Formula	Symmetry	Case	Method	Result
ordered Mn2Ga0.5Al0.5	Cmmm	-1.2% biaxial strain in the (001) plane	DFT (r2SCAN)	frequency of the lowest Γ-point optical mode (negative values denote imaginary frequencies) 205.4 cm⁻¹
TiZrMoSi6	P2	-	MACE-MPA-0 (machine-learned potential)	frequency of the lowest Γ-point optical mode (negative values denote imaginary frequencies) 148.1 cm⁻¹
Ca3AlGa2Si2NbO14	C2	+1% uniaxial strain along [100], other dimensions held	DFT (r2SCAN)	frequency of the lowest Γ-point optical mode (negative values denote imaginary frequencies) 58.18 cm⁻¹; mean electronic dielectric constant ε∞ 3.281; orientationally averaged refractive index in the long-wavelength limit 1.811
YAu2Ge2	I4/mmm	at 3 GPa	hybrid DFT (HSE06)	frequency of the lowest Γ-point optical mode (negative values denote imaginary frequencies) 41.66 cm⁻¹
NiPdIn4	P4/mmm	-	SevenNet-0 (machine-learned potential)	frequency of the lowest Γ-point optical mode (negative values denote imaginary frequencies) 60.09 cm⁻¹
RuPdGe2	P4/mmm	-	MACE-MPA-0 (machine-learned potential)	frequency of the lowest Γ-point optical mode (negative values denote imaginary frequencies) 24.49 cm⁻¹
In2Al2N3P	Cm	-	DFT (PBEsol)	frequency of the lowest Γ-point optical mode (negative values denote imaginary frequencies) 84.54 cm⁻¹
Mn2NiAl3	P4/mmm	-	DFT (PBEsol)	frequency of the lowest Γ-point optical mode (negative values denote imaginary frequencies) 147.3 cm⁻¹
InGa6P5As2	R3m	-	hybrid DFT (HSE06)	frequency of the lowest Γ-point optical mode (negative values denote imaginary frequencies) 37.55 cm⁻¹
ZrMoN2	Amm2	-	PET-OMat-S (machine-learned potential)	frequency of the lowest Γ-point optical mode (negative values denote imaginary frequencies) 194.8 cm⁻¹
LaNi2In2B	P4/mmm	-	hybrid DFT (HSE06)	frequency of the lowest Γ-point optical mode (negative values denote imaginary frequencies) -32.45 cm⁻¹
LaAu2Ga2	I4/mmm	-	SOGGA	frequency of the lowest Γ-point optical mode (negative values denote imaginary frequencies) 24.51 cm⁻¹
LuRhAu2	P4/mmm	-	BEEF-vdW	frequency of the lowest Γ-point optical mode (negative values denote imaginary frequencies) 86.50 cm⁻¹
BaMgBO3F	P-6	-	r2SCAN+D3(BJ)-ATM	frequency of the lowest Γ-point optical mode (negative values denote imaginary frequencies) 137.6 cm⁻¹; mean electronic dielectric constant ε∞ 2.713; orientationally averaged refractive index in the long-wavelength limit 1.647; linear birefringence (e-ray index minus o-ray index) -0.025
rock salt GaN	-	+4.5% biaxial strain in the (110) plane, other dimensions held	DFT-LDA	frequency of the lowest Γ-point optical mode (negative values denote imaginary frequencies) -151.6 cm⁻¹
In2Al2AsSb3	P3m1	-	DFT (r2SCAN)	frequency of the lowest Γ-point optical mode (negative values denote imaginary frequencies) 33.04 cm⁻¹; Tr(κL)/3 at 300 K 14.91 W/m-K; phonon thermal conductivity perpendicular to the c-axis at 300 K 17.12 W/m-K; κL,c(300 K) 10.51 W/m-K; orientation-averaged phonon thermal conductivity at 300 K for isotopically pure material 15.05 W/m-K
Ruddlesden-Popper Ba2SnO4	I4/mmm	+1.5% shear strain between [001] and [100]	DFT (r2SCAN)	frequency of the lowest Γ-point optical mode (negative values denote imaginary frequencies) 90.64 cm⁻¹
NaVNiAs2	I-4m2	-	DFT (r2SCAN)	frequency of the lowest Γ-point optical mode (negative values denote imaginary frequencies) 104.5 cm⁻¹
Ba2AlSi	Amm2	-	DFT (PBEsol)	frequency of the lowest Γ-point optical mode (negative values denote imaginary frequencies) 64.22 cm⁻¹; electron-phonon mass enhancement parameter λ 0.875; electron mean free path λ (300 K) 1.861 nm
In6N5P	P31m	-	DFT (PBEsol)	frequency of the lowest Γ-point optical mode (negative values denote imaginary frequencies) 75.66 cm⁻¹
CuBC4N4	P-43m	-2.4% biaxial strain in the (111) plane	DFT (PBEsol)	frequency of the lowest Γ-point optical mode (negative values denote imaginary frequencies) 74.29 cm⁻¹; mean electronic dielectric constant ε∞ 3.304; orientationally averaged refractive index in the long-wavelength limit 1.818; linear birefringence (e-ray index minus o-ray index) 0.039
BaSr3Co2Pd2N2	Fmmm	+0.5% biaxial strain in the (010) plane	DFT (PBEsol)	frequency of the lowest Γ-point optical mode (negative values denote imaginary frequencies) -34.33 cm⁻¹
TiAuCuZn	F-43m	-	PET-OMat-S (machine-learned potential)	frequency of the lowest Γ-point optical mode (negative values denote imaginary frequencies) 105.4 cm⁻¹
hcp Ru	P63/mmc	-3% uniaxial strain along [11-20]	DFT (r2SCAN)	frequency of the lowest Γ-point optical mode (negative values denote imaginary frequencies) 192.8 cm⁻¹